DFT results

the learned potential PET-OMat, at its own relaxed structure and not DFT's run on BaTa5Ni3 (C2/m, #12) finished: mean atomic volume of the MLFF-optimized structure = 21.92 Å³ per atom, MLIP formation energy (MLIP-relaxed structures) = -0.155 eV per atom, formation energy with respect to competing phases, with relaxations and energies from the same ML interatomic potential = 67 meV/atom